Computed values

compound; symmetry; system; method; result
Ti2Fe2IrPdAl2; P-4m2; 193Ir Mössbauer spectrum; r²SCAN; isomer shift against Ir metal (Ir) 1.08 mm/s
Rb3NaIrO4 (rubidium sodium iridium oxide); C2/c, no. 15; 193Ir Mössbauer effect; r²SCAN; isomer shift against Ir metal (Ir) 1.83 mm/s
intermetallic Fe6Rh5Ir; Immm, no. 71; 193Ir Mössbauer effect; r²SCAN; isomer shift against Ir metal (Ir) 0.15 mm/s
intermetallic CaIrPtGa2; P4/nmm, no. 129; 193Ir Mössbauer effect; r²SCAN; isomer shift against Ir metal (Ir) -0.23 mm/s
LaIrPtP2 (lanthanum iridium platinum phosphide); P4/nmm, no. 129; 193Ir Mössbauer effect; r²SCAN; isomer shift against Ir metal (Ir) 0.49 mm/s
intermetallic RhIrZnIn; F-43m, no. 216; 193Ir Mössbauer effect; r²SCAN; "isomer shift against Ir metal (Ir) -1.40 mm/s; quadrupole splitting (Ir) 0.00 mm/s"
intermetallic Sc4IrCu3; P4/mmm, no. 123; 193Ir Mössbauer effect; r²SCAN; isomer shift against Ir metal (Ir) 2.24 mm/s
Ni2IrSi (nickel iridium silicide); P4/mmm, no. 123; 193Ir Mössbauer effect; r²SCAN; isomer shift against Ir metal (Ir) 0.32 mm/s
CeIrSb (cerium iridium antimonide); Pnma, no. 62; 193Ir Mössbauer effect; r²SCAN; isomer shift against Ir metal (Ir) -0.01 mm/s
ZrNiIrIn; F-43m; 193Ir Mössbauer spectrum; r²SCAN; isomer shift against Ir metal (Ir) 0.69 mm/s
intermetallic TiIrPtZn; I-4m2, no. 119; 193Ir Mössbauer effect; r²SCAN; isomer shift against Ir metal (Ir) 0.26 mm/s
intermetallic La4IrPtAu2; P2/m, no. 10; 193Ir Mössbauer effect; r²SCAN; isomer shift against Ir metal (Ir) 3.60 mm/s
Zr3Ir2PdZn2Al; Amm2; 193Ir Mössbauer spectrum; r²SCAN; isomer shift against Ir metal (Ir) 1.89 mm/s
intermetallic Ba12IrAu6; R-3, no. 148; 193Ir Mössbauer effect; r²SCAN; isomer shift against Ir metal (Ir) 3.27 mm/s
intermetallic CaIrZn11; C2/m, no. 12; 193Ir Mössbauer effect; r²SCAN; isomer shift against Ir metal (Ir) -0.46 mm/s
intermetallic Ir2CuZn; C2/m, no. 12; 193Ir Mössbauer effect; r²SCAN; isomer shift against Ir metal (Ir) 0.01 mm/s
intermetallic Sc2RhIrAl4; Amm2, no. 38; 193Ir Mössbauer effect; r²SCAN; isomer shift against Ir metal (Ir) 1.32 mm/s
intermetallic IrCuSn4; I4/mcm, no. 140; 193Ir Mössbauer effect; r²SCAN; isomer shift against Ir metal (Ir) -0.91 mm/s